Computed values

According to r2SCAN+U, ZnMnF6 (space group P-31c, trigonal) has a unit cell volume (Z = 2) of 182.2 Å³. According to DFT (PBEsol), ScAgS2 (space group P-421m, tetragonal) has a unit cell volume of 148.1 Å³ and a number of formula units Z of 2. According to AM05, Zr2GeC MAX phase (space group P63/mmc, hexagonal) has a conventional cell volume (Z = 2) of 128.8 Å³ and a volume per atom of 16.10 Å³. According to r2SCAN+D3(BJ), Y4Bi2Se9 (space group P-1) has a cell volume (15 atoms) of 430.8 Å³. At the r2SCAN+D4 level, MgBiO3 (space group R-3, rhombohedral) shows a volume of the unit cell (hexagonal axes, 30 atoms) of 401.0 Å³. According to DFT (r2SCAN), rhodium aluminide (space group P63/mmc, hexagonal) has a unit cell volume of 55.54 Å³ and a number of atoms in the cell of 4. At the DFT (PBEsol) level, TiCoCuAg (space group P4mm, tetragonal) shows a unit-cell volume (Z = 1) of 53.88 Å³. At the r2SCAN+rVV10 level, LaBiO4 (space group C2/c, monoclinic) shows a conventional cell volume of 344.9 Å³ and a number of atoms in the cell of 24.